DFT results

## orthorhombic Co3 Ir2 Ni1 Pd2 Si4 (#42)
PBEsol results
volume of the conventional unit cell: 586.3 Å³
number of formula units Z: 4

## monoclinic B1 N5 Sc4 (#12)
PET-MAD-S 1.6 (machine-learned potential) results
conventional cell volume (20 atoms): 208.3 Å³

## hexagonal Al1 Au1 Cu6 (#187)
PET-OMAD-S (machine-learned potential) results
volume of the conventional unit cell (Z = 1): 99.72 Å³
volume per atom: 12.46 Å³

## HfZrSe4 (Cmmm)
PBEsol results
conventional cell volume: 307.0 Å³
number of formula units Z: 2

## monoclinic Li4 N2 Zn1 (#12)
PBEsol results
unit cell volume: 142.6 Å³
number of atoms in the cell: 14

## rhombohedral Ba1 C2 F2 O6 Pb2 (#166)
r²SCAN+rVV10 results
unit cell volume (hexagonal axes, 39 atoms): 532.0 Å³

## orthorhombic In2 S1 Te1 (#46)
HISS results
volume of the unit cell: 475.2 Å³
number of formula units Z: 4

## orthorhombic Ba2 Bi1 Nb1 O6 (#38)
r²SCAN+rVV10 results
unit cell volume (20 atoms): 332.5 Å³

## perovskite KMgF3 (Pm-3m)
revPBE results
cell volume (Z = 1): 69.95 Å³

## Cs3NbCl8 (P63mc)
r²SCAN+rVV10 results
unit cell volume (Z = 2): 776.6 Å³
volume per atom: 32.36 Å³

## rock-salt CdO
LDA results
volume of the conventional unit cell: 100.5 Å³
number of formula units Z: 4
volume per atom: 12.57 Å³

## tetragonal Al1 Co1 Ru1 V1 (#99)
mBEEF results
unit-cell volume: 49.94 Å³
number of formula units Z: 1